First-principles data

Crystal  Symmetry  Method  Result
Heusler ScCu2In  Fm-3m  r²SCAN  unit cell volume (16 atoms) 257.4 Å³
Ba₅Nb₄O₁₅  P-3m1  MS2  unit cell volume 343.2 Å³; number of atoms in the cell 24; volume per atom 14.30 Å³
Sc₂InN₃  P-3m1  GGA-PBE  unit cell volume (6 atoms) 71.96 Å³
ScGe₂TaO₈  I-4m2  GGA-PBEsol  volume of the unit cell (24 atoms) 267.9 Å³; volume per atom 11.16 Å³
GaBr2I  C2/m  rev-vdW-DF2  unit cell volume 488.8 Å³; number of formula units Z 4; volume per atom 30.55 Å³
UFe₂Si₂  I4/mmm  SOGGA  unit cell volume (10 atoms) 138.0 Å³; volume per atom 13.80 Å³
EuHgGeSe₄  Ama2  r2SCAN+rVV10  cell volume V 752.4 Å³; number of formula units Z 4; volume per atom 26.87 Å³
GaZrSe₃  P3m1  r2SCAN+rVV10  unit cell volume (Z = 2) 254.3 Å³
orthorhombic germanium(II) sulfide  Pnma  LAK  unit cell volume (Z = 4) 196.9 Å³
NaYAsBr  R3m  BLYP  conventional cell volume (hexagonal axes, 12 atoms) 352.3 Å³; volume per atom 29.36 Å³
2H-tin(IV) sulfide  -  PBE+D3  cell volume (Z = 1) 70.14 Å³
silicon dioxide (SiO₂)  P6₂22  Vashishta (force field)  unit cell volume 120.0 Å³; number of atoms in the cell 9; volume per atom 13.33 Å³
Sr₃Zn₂As₂S₂  R-3m  r2SCAN+rVV10  unit cell volume (hexagonal axes) 656.6 Å³; number of atoms in the cell 27
La₄CoBr₅  C2/m  r²SCAN  unit cell volume (20 atoms) 673.8 Å³; volume per atom 33.69 Å³
ZnGaSbS  R3m  GGA-PBEsol  unit cell volume (hexagonal axes, Z = 3) 289.1 Å³
α-lead difluoride  -  PET-OMAD-S (machine-learned potential)  cell volume V (12 atoms) 189.2 Å³